formula & space group & theory & d_max from Ni to its first coordination shell [Å] \\
\hline
Ni5Al6 & Immm & r2SCAN & 2.881 \\